Simulation summary

Within r²SCAN, Y2Ni3CuGa4 in P-4m2 is found to have a shortest Ni–Ga distance of 2.33 Å, a shortest Cu–Ga distance of 2.40 Å and a shortest Y–Ni distance of 3.11 Å. Within r²SCAN+rVV10, MoSn3S4Se4 in P3m1 is found to have an E_form of -0.45 eV per atom.